Simulation summary

compound  symmetry  case  theory  result
ZnCu₅Pd₄  R3m  -  RPBE  E_ads(H) from RPBE -0.26 eV
Cu₃Pd₁₂Sb₄(111) surface  I-43d  -  RPBE  E_ads(H) from RPBE -0.37 eV; E_ads(S) from RPBE -1.03 eV; ΔE_H* − ΔE_S* (RPBE) 0.66 eV
Zr8Ge8Sb2AsTe5  Cmm2  (001) surface, slab: large  RPBE  E_ads(H) from RPBE -0.06 eV; OH adsorption energy using the revised PBE functional of Hammer, Hansen and Nørskov 0.39 eV; E_ads(H) − E_ads(OH) (RPBE) -0.46 eV
Au3GaAl2  P21/m  (11-1) surface  RPBE  E_ads(H) from RPBE 0.03 eV; OH adsorption energy using the revised PBE functional of Hammer, Hansen and Nørskov -0.95 eV; E_ads(H) − E_ads(OH) (RPBE) 0.98 eV